Calculated properties

formula & symmetry & theory & result \\
\hline
tetragonal strontium indium tantalum oxide (Sr₂InTaO₆) & I4/m & r2SCAN & quadrupole coupling size (In) 5.62 MHz; highest NQR line (In) 0.937 MHz; field gradient Vzz (Ta) 2.13 ×10²¹ V/m²; field gradient's asymmetry (Ta) 0.00; quadrupole coupling size (Ta) 163 MHz; highest NQR line (Ta) 35.0 MHz \\
tetragonal Ti₂Co₂Pt intermetallic & P4/mbm & r2SCAN & mean Bader basin volume (Ti) 9.3 Å³; mean Bader basin volume (Co) 13.8 Å³; mean Bader basin volume (Pt) 20.9 Å³ \\
rhombohedral Sn₄Ge₃Pb₂Si & R3m & rev-vdW-DF2 & formation energy 0.20 eV/atom \\
Pt2Cu5Ge & Pbam & r2SCAN & lattice constant a 5.293 Å; lattice constant b 10.55 Å; lattice constant c 3.693 Å; density 12.57 g/cm³; mean distance to the nearest neighbour 2.562 Å; shortest distance between two atoms 2.536 Å \\
tetragonal ScMgPt₂Al intermetallic & I-4m2 & r²SCAN+SOC & formation energy -0.90 eV/atom \\
Rb2Mg5As4 & Cmcm & r²SCAN+rVV10 & energy above hull 0.0 meV/atom; cohesive energy 2.92 eV/atom; density 3.57 g/cm³ \\
orthorhombic Rb₂BrCl₅ & Pmc2₁ & r²SCAN+rVV10 & density 3.00 g/cm³; energy above competing phases -7 meV/atom; cohesive energy 2.51 eV/atom \\
monoclinic rhodium copper telluride (RhCuTe₄) & P2/m & r2SCAN & shortest distance from Cu to its first shell of neighbours 2.579 Å; longest distance from Cu to its first shell of neighbours 3.106 Å \\